{"compound": "CaYAuSn", "space_group": "F4̄3m, #216", "system": "197Au nuclear gamma resonance (NGR) spectrum", "method": "r2SCAN", "quadrupole splitting (Au) [mm/s]": 0.00}
{"compound": "MnAuZn₂", "space_group": "Fm3̄m, #225", "system": "197Au nuclear gamma resonance (NGR) spectrum", "method": "r2SCAN", "quadrupole splitting (Au) [mm/s]": 0.00}
{"compound": "CaMgAgAu", "space_group": "F4̄3m, #216", "system": "197Au nuclear gamma resonance (NGR) spectrum", "method": "r2SCAN", "quadrupole splitting (Au) [mm/s]": 0.00}